Li2NbSbO6 (space group R3) was studied in DFT (LDA), where its unit cell volume (hexagonal axes) equals 323.8 Å³ and its number of formula units Z equals 3. Within DFT (r2SCAN), the potassium tin arsenide KSnAs (space group P63mc) is found to have a unit cell volume (6 atoms) of 189.9 Å³ and a volume per atom of 31.65 Å³. Within DFT (PBEsol), the rubidium nickel antimonide Rb2NiSb2 (space group Cmcm) is found to have a unit cell volume (Z = 4) of 658.5 Å³. MoWIr4Ga2 (space group P4/mmm) was studied in DFT (PBEsol), where its unit cell volume equals 113.7 Å³, its number of formula units Z equals 1 and its volume per atom equals 14.21 Å³.